Calculated properties

[r2SCAN meta-GGA] YMg2Co (space group P-1, triclinic): elastic constant (C24) = -4.5 GPa, elastic constant (C25) = -1.3 GPa, elastic constant (C26) = -4.0 GPa, elastic constant (C34) = 6.6 GPa, elastic constant (C35) = 0.0 GPa, elastic constant (C36) = -0.7 GPa